DFT results

Within r²SCAN+SOC, the (11-20) surface of Sc2ZrN2 in R-3m (11.2 Å film) is found to have a WF of 3.1 eV.

Within r²SCAN, of the electrons alone, at long wavelengths, ThNBr (thorium nitride bromide) in P4/nmm, tetragonal is found to have an optical anisotropy Δn of 0.246 and an index of refraction of 2.319.

Mg2Sc3Zr3 in Immm, orthorhombic was studied in r2SCAN, where its scandium 3d occupation number per atom equals 1.8, its occupied Sc 3d band center relative to the Fermi level equals -1.03 eV, its zirconium 4d occupation number per atom equals 3.3 and its occupied Zr 4d band center relative to the Fermi level equals -1.10 eV.

Within r2SCAN, orthorhombic-I zirconium oxide (temperature: 300 K) is found to have a phonon thermal conductivity of 8.8 W/m·K, an isotopically pure lattice thermal conductivity of 8.9 W/m·K, a lattice thermal conductivity including grain-boundary scattering (100 nm grains) of 6.5 W/m·K, a lattice thermal diffusivity of 3.3 mm²/s, an isochoric volumetric heat capacity of 2.65 MJ/(m³ K) and a heat-capacity-weighted mean anharmonic linewidth relative to frequency (%) of 1.7. Experiment gives ZrO2 (fluorite, Fm-3m) a thermal conductivity of 2.1 W/(m K).

Within r²SCAN+U, AgCo2F8Li in Cmmm, orthorhombic is found to have an electric field gradient (EFG) Vzz at cobalt nuclei of 12.8 ×10²¹ V/m², a ηQ(Co) of 0.08, a magnitude of e²qQ/h at the Co site of 130 MHz and a highest pure quadrupole resonance frequency of cobalt of 27.8 MHz.

Within AM05, the point defect S_{N} (next to 6 W) in MoN3W2 in P-6m2, hexagonal (1 in every 12 substituted) is found to have a D(E) averaged from about 0.4 eV below to about 0.4 eV above EF of 0.522 states/eV per atom.

GeO8Sn3 in Immm, orthorhombic was studied in HSE06, where its volume equals 11 Å³/atom.

Al3PSb2 in P3m1, trigonal was studied in PBEsol, where its frequency of the lowest Γ-point optical mode (negative values denote imaginary frequencies) equals 35.13 cm-1, its direction-averaged lattice contribution to the thermal conductivity at 300 K equals 18.83 W/m·K, its κL (⊥ c, 300 K) equals 21.38 W/m·K and its direction-averaged lattice contribution to the thermal conductivity at 300 K with every element isotopically pure equals 19.07 W/m·K.

Pb2OsO6 in P21/c was studied in r2SCAN, where its DOS at EF equals 0.008 per eV per atom.

FeRuScZr in F-43m, cubic was studied in r2SCAN, where its C_abs/V of a small sphere in water (400–700 nm) equals 10 μm²/μm³ and its C_abs/V of a small sphere in water (700–1350 nm) equals 5.7 μm²/μm³.

LiErP4O12 (lithium erbium tetraphosphate) in C2/c, monoclinic was studied in r2SCAN (remark: 4f levels left out), where its convex hull distance ΔE_hull equals 0.0 meV/atom and its mass density equals 3.73 g/cm^3.

Cu2NiO4 in C2/c (at 300 K) was studied in r²SCAN+U, where its frequency at 50% cumulative lattice thermal conductivity for 100 nm grains equals 89 cm-1 and its frequency at 90% cumulative lattice thermal conductivity for 100 nm grains equals 240 cm-1.

Within r2SCAN, ScZrPd in P4mm is found to have a minimum Sc–Pd interatomic distance of 2.84 Å, a minimum Zr–Pd interatomic distance of 2.92 Å and a smallest zirconium–zirconium separation d_min of 3.14 Å.

Within r²SCAN+U, YInMo2O8 in P-3m1 is found to have an yttrium 4d occupation number per atom of 1.1, a normalized first moment of the occupied Y 4d projected density of states about the VBM of -3.63 eV, an indium 5s occupation number per atom of 1.9, a normalized first moment of the occupied In 5s projected density of states about the VBM of -0.94 eV, an indium 5p occupation number per atom of 0.4 and a normalized first moment of the occupied In 5p projected density of states about the VBM of -3.32 eV.

A15 V3Ir in Pm-3n (+3% shear strain between [110] and [001]) was studied in rMGGAC, where its calculated VBM–CBM gap equals 0.0 eV. Experimentally, unstrained V3Ir (A15, Pm-3n) has a band gap of 0 eV (a metal, no gap).

SrSO4 (strontium sulfate) in P21/c, monoclinic (temperature: 300 K) was studied in r2SCAN, where its cubic anharmonic force as a percentage of the harmonic force at classical thermal displacements equals 13.

Ca on La's site next to Si on Al's site in rhombohedral LaAlO3 in R-3c was studied in HSE06, where its total magnetic moment in charge state +1 equals 1 Bohr magnetons and its total magnetic moment in charge state 0 equals 0 Bohr magnetons.

Na3Ca3ReO8 in R-3m was studied in r2SCAN, where its volume equals 14 Å³/atom.

BrCl7Fr2 in I4/mmm, tetragonal was studied in r²SCAN+rVV10 shifted to the HSE06 gap, where its RI (long-wavelength limit) equals 2.21, its high-frequency dielectric constant ε∞ equals 4.88, its index of refraction at 589 nm equals 2.48, its birefringence in the long-wavelength limit equals 0.166, its 589 nm birefringence equals 0.332 and its Vd equals 4.1.

Ga substituting for Zn (site 2 of 3) in Mg3Cd2Zn3Se8 in Pm (1 in 6) was studied in N12 (remark: doubtful: it includes the strain energy of another functional's geometry), where its energy of substitution equals 1.0 eV.

CdSe2Zn in I-42d, tetragonal was studied in r²SCAN and r²SCAN+rVV10, where its largest ωLO among the polar modes equals 240 cm-1.

Within r2SCAN, MgN2Ti in R-3m, rhombohedral is found to have a bulk modulus K of 218 GPa.

Within r²SCAN+rVV10 shifted to the HSE06 gap, C17H15N7O in P-1, triclinic is found to have a RI (long-wavelength limit) of 1.87, a high-frequency dielectric constant ε∞ of 3.51, an index of refraction at 589 nm of 1.96, a birefringence in the long-wavelength limit of 0.597, a 589 nm birefringence of 0.739 and a Vd of 12.

A neutral Ga vacancy in ZnGa2O4 in Imma (site 4a at 0 0 0, Ga-rich) was studied in r2SCAN, where its ΔEf equals 8.4 eV.